Calculated properties

At the HSE06 hybrid DFT level, CeZrTaN3 (P21/m) shows a computed band gap with spin-orbit coupling of 0.00 eV. At the r2SCAN meta-GGA level, Sr$_{5}$In$_{3}$ (I4/mcm) shows a density of 4.08 g/cm³, an energy above competing phases of 11 meV/atom, a cohesive energy of 2.47 eV/atom and a states at Fermi level of 0.72 per eV per atom. At the r2SCAN+rVV10 level, Al$_{3}$Sc (111) bonded to TiC (001) shows a work of separation of 2.32 J/m², a work of adhesion (at most twice the metal's surface energy) of 2.32 J/m², a contact angle of 57 degrees and a spacing of 1.82 Å. According to r2SCAN+U, MnV$_{2}$SbO$_{8}$ (Cmmm) has a bulk over shear modulus of 2.40, a longitudinal sound speed of 8.14 km/s, a transverse sound speed of 4.22 km/s, a mean sound speed of 4.72 km/s, a Debye temperature of 645 K and a minimum lattice thermal conductivity of 1.9 W/(m K).